| compound | symmetry | case | theory | remark | computed Eg [eV] | measured |
|---|---|---|---|---|---|---|
| Np2CoNaO8 | Cmmm, orthorhombic | - | HSE | - | 2.31 | - |
| In3YLa2Te6 | C2/m, monoclinic | - | HSE | - | 0.69 | - |
| SmNaP2S6 | P21/c, monoclinic | - | SCAN | 4f levels left out | 3.18 | - |
| ZnBa2AsSb (0 1 0) surface | P21/m, monoclinic | thickness t = 11.5 Å | GGA-PBEsol | - | 0.69 | - |
| GeCl3F | Cmc21 | - | r2SCAN+rVV10 | - | 4.58 | - |
| (NH4)2Cd(NH3)2(C2O4)Cl2 | P-1, triclinic | - | HSE | - | 5.03 | - |
| higher manganese silicide Mn4Si7 | - | uniaxial [001] strain of +1.6%, laterally clamped | AM05 | - | 0.75 | unstrained Mn4Si7 (P-4c2): band gap 0.6 eV (from intrinsic conduction above 500 C, compositions MnSi1.73 to MnSi1.75) |
| ordered Cd0.5Zn0.5S | Pna21, orthorhombic | - | HSE06+D3 | - | 2.79 | - |
| C16H18Cl2O2Sn | P-1 | - | HSE | - | 4.25 | - |
| AmAgCs2Br6 | Fm-3m, cubic | - | r2SCAN+rVV10 | - | 0.26 | - |
| AuBa | Pnma, orthorhombic | - | r²SCAN | - | 0.00 | - |
| CoCu2O4 | Fd-3m, cubic | - | HSE | - | 1.11 | - |
| Cd5CaCl12 | C2/m, monoclinic | - | HSE | - | 5.09 | - |
| InCuScY | F-43m, cubic | - | r²SCAN | - | 0.00 | - |
| Tl2BaSnSe4 | P-421c | - | r2SCAN+rVV10 | - | 1.05 | - |
| Zn3SiAl | P63mc, hexagonal | constrained to the Zn3GaAl lattice | HSEsol | - | 0.00 | - |
| CsGaAl2Sb2Se2 | I-4m2 | - | G0W0 with spin-orbit coupling | - | 1.36 | - |
| Sc2Rh4GeSi | Amm2 | - | HSE | - | 0.00 | - |
| BiSrRaAt | R3m, rhombohedral | - | r2SCAN+rVV10 | - | 1.06 | - |
| tetragonal InAgSe2 | - | after r2SCAN+rVV10 structural relaxation | HSE06 with spin-orbit coupling | - | 0.87 | band gap 1.2 eV (chalcopyrite, direct) |
| ordered In0.6Al0.4Sb | I-4m2, tetragonal | - | HSE | - | 0.96 | - |
| orpiment (As2S3) | - | - | optB88-vdW | - | 1.67 | band gap 2.5 eV (monoclinic) |
| Ba2NiTcO6 | R-3m | - | HSE | - | 1.29 | - |
| LiTbS2 | R-3m, rhombohedral | - | HSE | - | 2.49 | - |